crystal  symmetry  system  functional  remark  result
Cu₅Au₄Al  P-1  -  r²SCAN  -  shear modulus G 35.6 GPa; modulus of elasticity 99.1 GPa; Poisson coefficient 0.39; theoretical density 13.2 g/cm3; hydrostatic bulk modulus 154 GPa; universal anisotropy index (5G_V/G_R + K_V/K_R − 6) 1.9
Si(100) covered by SrBr₂(001)  -  -  r2SCAN+rVV10  -  work of separation 0.692 J/m2; d_min (film–substrate) 2.48 Å; interface dipole (ID) -0.876 eV
MnRuIrGe  F-43m  -  r²SCAN  -  11 component of the elastic stiffness tensor in Voigt notation 363 GPa; 12 component of the elastic stiffness tensor in Voigt notation 177 GPa; 44 component of the elastic stiffness tensor in Voigt notation 115 GPa
Ba₂AsTaO₆  Fm-3m  -  MACE-MPA-0 (machine-learned potential)  -  min. optical phonon freq. at Γ (imag. as negative) -192.3 cm-1
HfTiNbSn  P4mm  (110) surface, 12.3 Å film  GGA-PBEsol  -  E_surf 1.70 J/m2
MgAl₂Se₄  R-3m  interstitial Al  r2SCAN+rVV10 with HSE06 band edges  further charges may be stable  zero-phonon line for electron capture in charge state +2 1.40 eV; E_rel (e⁻ capture at q = +2) 0.68 eV; average phonon energy ⟨ħω⟩ for electron trapping at a defect of charge +2 33 meV; lower bound on the Huang–Rhys factor S for electron capture in charge state +2 20.8; classical ΔE_b for nonradiative electron capture at charge +2 0.20 eV; luminescence band maximum for radiative capture of an electron by the defect with charge +2 0.73 eV
MgNi2As2  C2/m  -  r²SCAN  metallic, and in good metals electrons carry most of the heat  Pugh's ratio B/G 3.22; longitudinal sound velocity 4.94 km s⁻¹; transverse speed of sound 2.32 km s⁻¹; v_m 2.61 km s⁻¹; Debye temperature T_D 312 K; κ_L,min 0.86 W m⁻¹ K⁻¹
Ag₂PdF₄  I4/mmm  (301) facet, terminated by 2 F (out of AgF₂), with Ag (out of AgF₂) and Pd beneath, from the bulk band edges  r²SCAN  -  CBM depth below vacuum 5.02 eV